{"formula": "SrThCu2Sn2", "sg": "P-3m1", "xc": "r2SCAN with spin-orbit coupling", "signed inversion gap at the r2SCAN level (positive if normal, negative if inverted) [eV]": -0.01}
{"formula": "trigonal PoSe2", "sg": "P-3m1", "xc": "r2SCAN with spin-orbit coupling", "signed inversion gap at the r2SCAN level (positive if normal, negative if inverted) [eV]": -0.02}
{"formula": "defect chalcopyrite HgIn2Se4", "xc": "r2SCAN with spin-orbit coupling", "signed inversion gap at the r2SCAN level (positive if normal, negative if inverted) [eV]": 1.02}
{"formula": "SnPo", "sg": "R-3m", "xc": "r2SCAN with spin-orbit coupling", "signed inversion gap at the r2SCAN level (positive if normal, negative if inverted) [eV]": -0.79}
{"formula": "rhombohedral TlScSe2", "sg": "R-3m", "xc": "r2SCAN with spin-orbit coupling", "signed inversion gap at the r2SCAN level (positive if normal, negative if inverted) [eV]": 1.31}